DFT results

Formula	Space group	Functional	Result
Nb₂RhAl₃	P6₃/mmc	r2SCAN+SOC	cell volume V (12 atoms) 184.9 Å³; volume per atom 15.41 Å³
InGa₃N₂Sb₂	R3m	PBE	cell volume V (hexagonal axes) 512.5 Å³; number of formula units Z 3
Ir2Cu	I4/mmm	HSE06	cell volume V (6 atoms) 81.24 Å³
LaMn3V4O12	Im-3	r2SCAN+U	cell volume V (40 atoms) 419.6 Å³
Ti2RuAl	P4/mmm	PET-OMat-S (machine-learned potential)	cell volume V 61.44 Å³; number of atoms in the cell 4; volume per atom 15.36 Å³
Ba₂TiRuO₆	Fm-3m	HSE06	cell volume V (Z = 4) 503.2 Å³
Al₂Ge₂O₇	P4₃2₁2	r2SCAN	cell volume V (44 atoms) 467.4 Å³
Cs2CuTaS4	C2	r2SCAN+rVV10	cell volume V 479.5 Å³; number of formula units Z 2; volume per atom 29.97 Å³